Computed values

crystal & symmetry & method & result \\
\hline
Ir$_{2}$Cu$_{3}$ & R$\bar{3}$m & PBEsol & unit cell volume (hexagonal axes, Z = 3) 190.7 Å³ \\
AlInGa2P3As & Imm2 & GFN1-xTB (tight binding) & unit cell volume 736.7 Å³; number of formula units Z 4; volume per atom 23.02 Å³ \\
YPb$_{3}$ & Pm$\bar{3}$m & SCAN & conventional cell volume (4 atoms) 113.3 Å³ \\
PbMg$_{4}$S$_{3}$Se$_{2}$ & I4mm & PBEsol & volume of the unit cell 427.2 Å³; number of formula units Z 2 \\
Ir2Rh3Pt2 & P-1 & r2SCAN & unit cell volume 100.0 Å³; number of atoms in the cell 7 \\
half-Heusler IrMnSb & F-43m & PBE & cell volume (12 atoms) 227.8 Å³ \\
TaNb3 & Fm-3m & MACE-MPA-0 (machine-learned potential) & cell volume 292.4 Å³; number of formula units Z 4 \\
Al$_{3}$As$_{2}$Sb & I$\bar{4}$m2 & HSEsol & unit cell volume 293.6 Å³; number of formula units Z 2 \\
InGaSbAs & Pmc2$_{1}$ & PET-OMat-S (machine-learned potential) & unit-cell volume 238.7 Å³; number of atoms in the cell 8 \\
Zn$_{3}$Ti$_{2}$O$_{7}$ & Cmc2$_{1}$ & HSE06 & unit cell volume (48 atoms) 488.6 Å³; volume per atom 10.18 Å³ \\
NiAs-type NiS & - & MACE-MPA-0 (machine-learned potential) & unit cell volume (4 atoms) 53.87 Å³ \\
GeSb$_{2}$STe$_{3}$ & R3m & LDA & unit cell volume (hexagonal axes, Z = 3) 578.5 Å³ \\
LaY5Mo2O12 & P1 & HISS & cell volume V 287.1 Å³; number of atoms in the cell 20; volume per atom 14.36 Å³ \\
Rb$_{3}$NaIr$_{2}$O$_{8}$ & C2/m & r2SCAN & unit cell volume 509.3 Å³; number of atoms in the cell 28; volume per atom 18.19 Å³ \\
Sr2HfFeO6 & Fm-3m & CHGNet 0.3.0 (machine-learned potential) & unit cell volume (Z = 4) 521.2 Å³; volume per atom 13.03 Å³ \\
Li2CN2 & I4/mmm & MACE-MPA-0 (machine-learned potential) & conventional cell volume (Z = 2) 116.2 Å³ \\